compound  space group  method  energy above hull [meV/atom]  states at Fermi level [per eV per atom]  unenhanced Sommerfeld coefficient [mJ/(mol K²)]  density [g/cm³]  net moment without 4f moments [μB per formula unit]  formation energy with spin-orbit coupling [eV/atom]
TmMn6Sn6  P6/mmm  r2SCAN  0.0  0.51  15.7  8.09  0.00  -0.178